Formula	Theory	Remark	Result	measured
Fm-3m CaTe(100) on P2/c ScNbO4(010)	r2SCAN+rVV10	-	separation work 0.48 J/m²; smallest cross-interface atomic separation 2.46 Å; interface dipole 0.38 eV	-
tetragonal Ti5Te4(110)/rhombohedral Ga2O3(01-12)	r2SCAN+rVV10	this method failed a lab check: work of separation	separation work 0.96 J/m²	-
Pb(111) deposited on K-terminated KMgF3(001)	r2SCAN+rVV10	this method failed a lab check: a work of adhesion's change between two substrates	ideal work of separation (W_sep) 0.240 J/m²; work of adhesion (lesser of the work of separation and twice the metal surface energy) 0.235 J/m²; wetting angle 120 °	-
orthorhombic Sr2Si(100)/orthorhombic YFeO3(110)	r2SCAN+rVV10	-	separation work 1.89 J/m²; smallest cross-interface atomic separation 2.32 Å; interface dipole -0.901 eV	-
Pd(111) deposited on corundum-structured Al2O3(01−12)	r2SCAN+rVV10	this method failed a lab check: a work of adhesion's change between two substrates	ideal work of separation (W_sep) 1.38 J/m²; work of adhesion (lesser of the work of separation and twice the metal surface energy) 1.38 J/m²; wetting angle 106 °	Pd on Al2O3 (α): work of adhesion = 1 J/m² ((0001) face, liquid metal, in He, sessile drop contact angle)
Rh(001) deposited on CaTiO3(100)	r2SCAN+rVV10	this method failed a lab check: a work of adhesion's change between two substrates	ideal work of separation (W_sep) 1.43 J/m²; work of adhesion (lesser of the work of separation and twice the metal surface energy) 1.43 J/m²; wetting angle 122 °	-
rock-salt LaBi(100)/tetragonal Ga2AsP(100) [zincblende (110)]	r2SCAN+rVV10	this method failed a lab check: work of separation	separation work 0.718 J/m²	-
trigonal Co2AlSi2(11-20)/cubic Sc3InN(100)	r2SCAN+rVV10	-	separation work 2.77 J/m²; smallest cross-interface atomic separation 1.97 Å; ΔΦ (Co2AlSi2 relative to Sc3InN) 1.63 eV	-
Fm-3m Ir(111) on P-3m1 SrMg2Sb2(0001)	r2SCAN+rVV10	this method failed a lab check: work of separation	separation work 2.19 J/m²	-
P42/nmc HfO2(100) on I41/amd HfSiO4(101)	r2SCAN+rVV10	-	separation work 2.61 J/m²; smallest cross-interface atomic separation 2.01 Å; interface dipole 0.19 eV	-
hexagonal ZnO(10-10)/monoclinic AlNbO4(001)	r2SCAN+rVV10	-	separation work 1.12 J/m²; smallest cross-interface atomic separation 1.96 Å; interface dipole -0.0418 eV	-
orthorhombic AlGaN2(100) [wurtzite (11-20)]/trigonal CaMg2As2(0001)	r2SCAN+rVV10	-	separation work 1.62 J/m²; smallest cross-interface atomic separation 2.01 Å; interface dipole 1.15 eV	-